BiS2 (Pa-3, cubic) by r²SCAN+D4 => unit cell volume (12 atoms) 301.6 Å³
BiLa2O3Br3 (P21/m, monoclinic) by DFT (r2SCAN) => unit cell volume 403.7 Å³, number of atoms in the cell 18
CsTi3Bi5 (P6/mmm) by hybrid DFT (HSE06) => unit cell volume (9 atoms) 285.0 Å³
half-Heusler MnNiSb (F-43m) by r²SCAN+D3 => unit cell volume 201.0 Å³, number of formula units Z 4, volume per atom 16.75 Å³
AlHf5N8 (F-43m) by DFT (r2SCAN) => unit cell volume 713.4 Å³, number of atoms in the cell 56
In2AgNiPd (P3m1, trigonal) by hybrid DFT (HSE06) => unit cell volume 91.04 Å³, number of formula units Z 1
NiTiSb (P63mc, hexagonal) by PET-OMat-S (machine-learned potential) => unit cell volume (6 atoms) 99.97 Å³
O3-VNaS2 by DFT-PBEsol (remark: not the ground state) => unit cell volume (hexagonal axes) 209.8 Å³, number of formula units Z 3, volume per atom 17.48 Å³
ZnAg2I3Br (Pmn21, orthorhombic) by r²SCAN+rVV10 => unit cell volume (14 atoms) 464.0 Å³, volume per atom 33.14 Å³
NaKRbSb (P-3m1, trigonal) by MACE-MPA-0 (machine-learned potential) => unit cell volume 323.9 Å³, number of atoms in the cell 8
Nb2O5 (Cm, monoclinic) by DFT-PBEsol => unit cell volume 817.0 Å³, number of formula units Z 8
3R-WSe2 by r²SCAN+D4 => unit cell volume (hexagonal axes) 187.9 Å³, number of formula units Z 3
Rb5VO4F2 (Amm2) by DFT (r2SCAN) => unit cell volume (Z = 2) 516.5 Å³
Cd8S7Se (P3m1, trigonal) by PET-MAD-S 1.6 (machine-learned potential) => unit cell volume (16 atoms) 412.1 Å³
Heusler Co2MnGa (Fm-3m) by PET-OMat-S (machine-learned potential) => unit cell volume 184.3 Å³, number of atoms in the cell 16
Hg8S5Te3 (P3m1, trigonal) by DFT-PBEsol => unit cell volume 457.1 Å³, number of formula units Z 1, volume per atom 28.57 Å³